{"compound": "Ho₄NaS₅", "space_group": "Immm", "method": "r2SCAN", "bulk modulus [GPa]": 88}
{"compound": "Ba2CeCu2Te5", "space_group": "C2/m", "method": "r2SCAN+rVV10", "bulk modulus [GPa]": 40}
{"compound": "ordered Cd₀.₅Zn₀.₅Te₀.₇₅Se₀.₂₅", "space_group": "C2", "method": "r2SCAN+rVV10", "bulk modulus [GPa]": 50}
{"compound": "Sc₆As₅P", "space_group": "C2/m", "method": "r2SCAN", "bulk modulus [GPa]": 93}
{"compound": "Al₈Ga₃InAs₁₂", "space_group": "Cm", "method": "PET-OMAD-S (machine-learned potential)", "bulk modulus [GPa]": 65}
{"compound": "antiperovskite SnY₃C", "method": "PET-OMAD-S (machine-learned potential)", "bulk modulus [GPa]": 85}
{"compound": "Al₂Ag₃Cu₃", "space_group": "Pmm2", "system": "m/n superlattice, m = 1, n = 1", "method": "PBEsol", "bulk modulus [GPa]": 131}
{"compound": "Mg₄ScCa", "space_group": "F-43m", "method": "r2SCAN", "bulk modulus [GPa]": 39}
{"compound": "Nb₃TiTa₂", "space_group": "R-3m", "method": "HSE06", "bulk modulus [GPa]": 184}
{"compound": "MgBa₃GeN₄", "space_group": "Pnna", "method": "r2SCAN", "bulk modulus [GPa]": 71}
{"compound": "WMg₃O₆", "space_group": "R-3", "method": "r2SCAN", "bulk modulus [GPa]": 146}
{"compound": "Co₄FeSc", "space_group": "F-43m", "method": "r2SCAN", "bulk modulus [GPa]": 166}
{"compound": "Mg4Ir7As6", "space_group": "Im-3m", "method": "r2SCAN", "bulk modulus [GPa]": 173}
{"compound": "Ga₃Sc₁₀Te₃", "space_group": "P-62m", "method": "r2SCAN+rVV10", "bulk modulus [GPa]": 81}
{"compound": "rhombohedral MnNiLa₂O₆", "method": "r2SCAN+U", "bulk modulus [GPa]": 178}
{"compound": "AuCu₇", "space_group": "Fm-3m", "method": "r2SCAN", "bulk modulus [GPa]": 161}
{"compound": "Ag₂SrBS₄", "space_group": "I-42m", "method": "r2SCAN", "bulk modulus [GPa]": 64}
{"compound": "Cd₂SrSb₂", "space_group": "P-3m1", "method": "r2SCAN+rVV10", "bulk modulus [GPa]": 45}
{"compound": "Mg₂CaSb₂", "space_group": "P-3m1", "method": "r2SCAN+rVV10", "bulk modulus [GPa]": 45}
{"compound": "Bi₂NiRuHf₂", "space_group": "I-42d", "method": "LC-ωPBE", "bulk modulus [GPa]": 161}
{"compound": "Ir₄Co₃", "space_group": "I4/mmm", "method": "MACE-MPA-0 (machine-learned potential)", "bulk modulus [GPa]": 296}
{"compound": "Cd₃TeSe₂", "space_group": "Fdd2", "method": "r2SCAN+rVV10", "bulk modulus [GPa]": 50}
{"compound": "Zn₃NiGdCe", "space_group": "Pmm2", "system": "m/n superlattice, m = 1, n = 1", "method": "PET-OMat-S (machine-learned potential)", "bulk modulus [GPa]": 60}
{"compound": "hcp Zr", "method": "PBE0", "bulk modulus [GPa]": 100, "measured": "bulk modulus 89.8 GPa (hcp, polycrystal, 298 K)"}